Calculated properties

We ran PBEsol, quasi-harmonic to first order, at constant pressure on Zn₅Al (Cmmm, No. 65) and found that its molar heat capacity Cp at 300 K using the PBEsol functional is 154.8 J/(mol K).
We ran PBEsol, quasi-harmonic to first order, at constant pressure on TaAs (I4₁md, No. 109) and found that its molar heat capacity Cp at 300 K using the PBEsol functional is 47.0 J/(mol K).
We ran PBEsol, quasi-harmonic to first order, at constant pressure on marcasite RuP₂ and found that its molar heat capacity Cp at 300 K using the PBEsol functional is 62.4 J/(mol K).
We ran PBEsol, quasi-harmonic to first order, at constant pressure, with the electrons' part, if any on Mg₂Zn₃Si₄As₉ (C2, No. 5) and found that its molar heat capacity Cp at 300 K using the PBEsol functional is 412 J/(mol K).
When NaCdSb (F4̄3m, No. 216) is calculated with PBEsol, quasi-harmonic to first order, at constant pressure, the molar heat capacity Cp at 300 K using the PBEsol functional is 74.7 J/(mol K).
We ran PBEsol, quasi-harmonic to first order, at constant pressure, with the electrons' part, if any on Y₃Ni₃C₂ (P4̄m2, No. 115) and found that its molar heat capacity Cp at 300 K using the PBEsol functional is 172.8 J/(mol K).
When Ti₂SnC MAX phase is calculated with PBEsol, quasi-harmonic to first order, at constant pressure, with the electrons' part, if any, the molar heat capacity Cp at 300 K using the PBEsol functional is 83.2 J/(mol K).
When Mg₂Zn₂Mo₅N₉ (R3m, No. 160) is calculated with PBEsol, quasi-harmonic to first order, at constant pressure, with the electrons' part, if any, the molar heat capacity Cp at 300 K using the PBEsol functional is 324 J/(mol K).
We ran PBEsol, quasi-harmonic to first order, at constant pressure on LuTiN₂ (R3̄m, No. 166) and found that its molar heat capacity Cp at 300 K using the PBEsol functional is 79.6 J/(mol K).
When La₃HfSb₅ (P6₃/mcm, No. 193) is calculated with PBEsol, quasi-harmonic to first order, at constant pressure, with the electrons' part, if any, the molar heat capacity Cp at 300 K using the PBEsol functional is 225.0 J/(mol K).
We ran PBEsol, quasi-harmonic to first order, at constant pressure, with the electrons' part, if any on Cu₂P (Fm3̄m, No. 225) and found that its molar heat capacity Cp at 300 K using the PBEsol functional is 72.0 J/(mol K).
When CaCu2Si2 (I4/mmm) is calculated with PBEsol, quasi-harmonic to first order, at constant pressure, with the electrons' part, if any, the molar heat capacity Cp at 300 K using the PBEsol functional is 116.0 J/(mol K).